DFT results

We ran HSE06+D3 on NdTlSe2 (R-3m) (remark: 4f moments left out) and found that its total spin moment is 0.00 μB/formula unit.
We ran DFT-r2SCAN on TlCdSb (P4/nmm) and found that its total spin moment is 0.00 μB per formula unit.
When thallium bismuth ditelluride (R-3m) is calculated with rev-vdW-DF2, the total magnetic moment is 0.00 μB per formula unit.
We ran DFT-PBE on SrSi2O5 (C2/c) and found that its magnetic moment is 0.00 μB/formula unit.